Simulation summary

## Sr2YRuO6 [Fm-3m]
r²SCAN results
largest spin moment within a sphere: 1.57 μB
observed: Sr2YRuO6 (ordered perovskite): ordered moment = 1.85 μB (for Ru, bulk, Type I antiferromagnetic)

## NbMoMn4 [F-43m]
r²SCAN results
largest spin moment within a sphere: 2.99 μB
best other order less best altermagnet: -19 meV per magnetic atom